DFT results

Compound  Symmetry  Method  Result
Fr2LiGa3F12  R-3m  r2SCAN + spin-orbit coupling  valence-band spin splitting 0.00 meV; k-linear spin-splitting coefficient of the valence band 0.00 eV Å; spin-orbit-induced spin splitting in the conduction band 0.00 meV; conduction-band spin-splitting constant α 0.00 eV Å
Li₇SbO₆  #146  r2SCAN + spin-orbit coupling  valence-band spin splitting 2 meV; spin-orbit-induced spin splitting in the conduction band 0.00 meV
palladium diphosphide  #205  r2SCAN + spin-orbit coupling  valence-band spin splitting 0.00 meV; k-linear spin-splitting coefficient of the valence band 0.00 eV Å; spin-orbit-induced spin splitting in the conduction band 0.00 meV; conduction-band spin-splitting constant α 0.00 eV Å
zirconium pyroarsenate  #15  r2SCAN + spin-orbit coupling  valence-band spin splitting 0.00 meV; k-linear spin-splitting coefficient of the valence band 0.00 eV Å; spin-orbit-induced spin splitting in the conduction band 0.00 meV; conduction-band spin-splitting constant α 0.00 eV Å
Hg₃HfO₂F₆  #166  r2SCAN + spin-orbit coupling  valence-band spin splitting 0.00 meV; k-linear spin-splitting coefficient of the valence band 0.00 eV Å; spin-orbit-induced spin splitting in the conduction band 0.00 meV; conduction-band spin-splitting constant α 0.00 eV Å
ZnGeP  #12  r2SCAN + spin-orbit coupling  valence-band spin splitting 0.00 meV; k-linear spin-splitting coefficient of the valence band 0.00 eV Å; spin-orbit-induced spin splitting in the conduction band 0.00 meV; conduction-band spin-splitting constant α 0.00 eV Å
K4InBr4Cl  I4/m  r2SCAN + spin-orbit coupling  valence-band spin splitting 0.00 meV; k-linear spin-splitting coefficient of the valence band 0.00 eV Å; spin-orbit-induced spin splitting in the conduction band 0.00 meV; conduction-band spin-splitting constant α 0.00 eV Å
C₈H₈N₈S₂Zn  #2  r2SCAN + spin-orbit coupling  valence-band spin splitting 0.00 meV; k-linear spin-splitting coefficient of the valence band 0.00 eV Å; spin-orbit-induced spin splitting in the conduction band 0.00 meV; conduction-band spin-splitting constant α 0.00 eV Å